At the r2SCAN meta-GGA level, Er$_{2}$O$_{4}$SSi (Cmce) shows a 1D u$_{rms}$(Er) at 0 K of 0.031 Å, a 1D u$_{rms}$(Si) at 0 K of 0.039 Å, a 1D u$_{rms}$(O) at 0 K of 0.055 Å and a 1D u$_{rms}$(S) at 0 K of 0.048 Å.

At the r2SCAN meta-GGA level, BiCu$_{2}$O$_{6}$P (Pnma) shows a 1D u$_{rms}$(Bi) at 0 K of 0.032 Å, a 1D u$_{rms}$(Cu) at 0 K of 0.042 Å, a 1D u$_{rms}$(P) at 0 K of 0.040 Å and a 1D u$_{rms}$(O) at 0 K of 0.058 Å.